r2SCAN+rVV10 predicts that In (101) on a ZnO (10−10) (wurtzite structure) substrate has an interfacial distance of 2.21 angstrom.
r2SCAN+rVV10 gives Pt(111) on SnO2(100) (rutile structure) an interfacial distance of 1.85 angstrom.
r2SCAN+rVV10 predicts that Pd (111) on a MgO (001) (rock salt structure) substrate has an interfacial distance of 2.61 angstrom.
r2SCAN+rVV10 gives Nb (110) on an Al2O3 (0001) (corundum structure) substrate an interfacial distance of 2.06 angstrom.
r2SCAN+rVV10 gives TiAl (101) on a Ga2O3 (100) (β-gallia structure) substrate an interfacial distance of 1.69 angstrom.
r2SCAN+rVV10 gives Cu3Au (111) on a TeO2 (100) (paratellurite structure) substrate an interfacial distance of 2.06 angstrom.
r2SCAN+rVV10 predicts that Nb (110) on an YAlO3 (001) (orthorhombic perovskite structure) substrate has an interfacial distance of 1.64 angstrom.
r2SCAN+rVV10 predicts that AgMg (110) on a SiC (11−20) (4H structure) substrate has an interfacial distance of 2.02 angstrom.
r2SCAN+rVV10 predicts that Mo (110) on a TaSi2 (11−21) (C40 structure) substrate has an interfacial distance of 1.86 angstrom.
r2SCAN+rVV10 predicts that Zn (0001) on a Pt2Si (101) (ThH2 structure) substrate has an interfacial distance of 2.04 angstrom.
r2SCAN+rVV10 predicts that Ta (110) on a BaO (001) (rock salt structure) substrate has an interfacial distance of 2.28 angstrom.
r2SCAN+rVV10 predicts that a TaN (100) contact to monolayer SnO (remark: the sheet didn't stay whole) has an interlayer distance of 2.732 angstrom, a WF of the contact of 3.099 eV and a sheet-induced vacuum level shift of 0.801 eV.